When holes in the valence band of orthorhombic BaCuScS3 (Cmcm) is calculated with HSE06 + SOC, the peak thermoelectric power factor per relaxation time at 300 K is 7.6 ×10¹⁰ W/(m K² s), the peak thermoelectric power factor per relaxation time at 600 K is 22 ×10¹⁰ W/(m K² s) and the peak thermoelectric power factor per relaxation time at 900 K is 35 ×10¹⁰ W/(m K² s).
We ran HSE06 + SOC on holes in the valence band of chalcopyrite zinc tin arsenide (I-42d) and found that its highest power factor normalised by the relaxation time at 300 K with a Seebeck coefficient of magnitude no less than 100 microvolts per K is 5.5 ×10¹⁰ W/(m K² s), its highest power factor normalised by the relaxation time at 600 K with a Seebeck coefficient of magnitude no less than 100 microvolts per K is 25 ×10¹⁰ W/(m K² s) and its highest power factor normalised by the relaxation time at 900 K with a Seebeck coefficient of magnitude no less than 100 microvolts per K is 55 ×10¹⁰ W/(m K² s).